r2SCAN with HSE06 band edges run on high-temperature clinoenstatite (magnesium metasilicate) (C2/c), vacancy on the Si sublattice, in the growth that favours it most (remark: further charges may be stable) finished: energy of defect formation with the Fermi level at the gap centre = 4.11 eV
r2SCAN with HSE06 band edges run on KLYF (KLiYF₅) (P2₁/c), F self-interstitial, in the growth that favours it most finished: energy of defect formation with the Fermi level at the gap centre = -0.75 eV
r2SCAN with HSE06 band edges run on orthorhombic silver sulphate (Fddd), Cd substitutional on Ag, in the growth that favours it most (remark: further charges may be stable) finished: energy of defect formation with the Fermi level at the gap centre = 1.17 eV
r2SCAN with HSE06 band edges run on orthorhombic perovskite yttrium scandate, Y-on-Sc antisite defect, in the growth that favours it most (remark: further charges may be stable) finished: energy of defect formation with the Fermi level at the gap centre = 0.78 eV
r2SCAN+rVV10 with HSE06 band edges run on BiScS₃ (P2₁/m), Sc-on-Bi antisite defect, in the growth that favours it most finished: energy of defect formation with the Fermi level at the gap centre = 0.21 eV
r2SCAN with HSE06 band edges run on wurtzite-stannite Ag₂ZnSiS₄, N substitutional on S, site 2a at 0 0.65 0.32, in the growth that favours it most finished: energy of defect formation with the Fermi level at the gap centre = 2.23 eV
r2SCAN with HSE06 band edges run on orthorhombic iron(II) disulfide, H interstitial, in the growth that favours it most finished: energy of defect formation with the Fermi level at the gap centre = 2.33 eV
r2SCAN+rVV10 with HSE06 band edges run on yttrium(III) telluride (Y₂Te₃) (R-3m), Hf substitutional on Y, in the growth that favours it most (remark: further charges may be stable) finished: energy of defect formation with the Fermi level at the gap centre = 0.60 eV
r2SCAN with HSE06 band edges run on indium nitrate (In(NO₃)₃) (Cc), F substitutional on O, site 4a at 0.04 0.33 0.81, in equilibrium with the phases into which the crystal would decompose finished: energy of defect formation with the Fermi level at the gap centre = 1.79 eV
r2SCAN with HSE06 band edges run on Cu₂SiSeS₂ (Imm2), Cu-on-Si antisite defect, in the growth that favours it most (remark: further charges may be stable) finished: energy of defect formation with the Fermi level at the gap centre = 0.98 eV
r2SCAN with HSE06 band edges run on GeSiO4 (P3121), Si on Ge's site, in the growth that favours it most (remark: Its formation energy is below zero at every Fermi level, so either the crystal takes up this defect in bulk, or a competing phase that would limit it isn't listed) finished: energy of defect formation with the Fermi level at the gap centre = -0.37 eV
r2SCAN with HSE06 band edges run on LiNbO3-type ZnTiO3 (R3c), O vacancy, in the growth that favours it most finished: energy of defect formation with the Fermi level at the gap centre = 0.21 eV
r2SCAN with HSE06 band edges run on Sr₂RhSbO₆ (P2₁/c), La substitutional on Sr, in the growth that favours it most finished: energy of defect formation with the Fermi level at the gap centre = -0.06 eV
r2SCAN with HSE06 band edges run on Sr₃Ga₂P₄ (C2/c), P-on-Ga antisite defect, in the growth that favours it most (remark: further charges may be stable) finished: energy of defect formation with the Fermi level at the gap centre = 1.24 eV
r2SCAN+rVV10 with HSE06 band edges run on AgCdInS₃ (Cm), Mg substitutional on In, in the growth that favours it most (remark: further charges may be stable) finished: energy of defect formation with the Fermi level at the gap centre = 0.43 eV
r2SCAN with HSE06 band edges run on 4H-silicon carbide, Sr substitutional on Si, site 2a at 0 0 0, in the growth that favours it most (remark: further charges may be stable) finished: energy of defect formation with the Fermi level at the gap centre = 7.27 eV
r2SCAN with HSE06 band edges run on Sr₂LaGaO₅ (Fmmm), vacancy on the La sublattice, in the growth that favours it most finished: energy of defect formation with the Fermi level at the gap centre = -1.23 eV
r2SCAN with HSE06 band edges run on huntite-type neodymium gallium borate, Co substitutional on Ga, in the growth that favours it most finished: energy of defect formation with the Fermi level at the gap centre = 0.37 eV
r2SCAN with HSE06 band edges run on zinc metavanadate (ZnV₂O₆) (Pbcn), vacancy on the Zn sublattice, in the growth that favours it most (remark: further charges may be stable) finished: energy of defect formation with the Fermi level at the gap centre = 2.19 eV
r2SCAN with HSE06 band edges run on BaSi7N10 (Pc), Si on N's site, site 2a at 0.22 0.16 0.34, in the growth that favours it most (remark: further charges may be stable) finished: energy of defect formation with the Fermi level at the gap centre = 4.02 eV
r2SCAN with HSE06 band edges run on strontium gallate (SrGa₂O₄) (P2₁), F substitutional on O, site 2a at 0.09 0.48 0.73, in the growth that favours it most (remark: further charges may be stable) finished: energy of defect formation with the Fermi level at the gap centre = 0.16 eV
r2SCAN with HSE06 band edges run on Sr₃CaHf₄O₁₂ (Pm), Li substitutional on Ca, in the growth that favours it most finished: energy of defect formation with the Fermi level at the gap centre = 0.12 eV
r2SCAN with HSE06 band edges run on BeTe (F-43m), interstitial Be, in the growth that favours it most finished: energy of defect formation with the Fermi level at the gap centre = 3.64 eV
r2SCAN with HSE06 band edges run on Sr2(NO3)(OH)3 (P-62m), interstitial O, in equilibrium with the phases into which the crystal would decompose finished: energy of defect formation with the Fermi level at the gap centre = 1.83 eV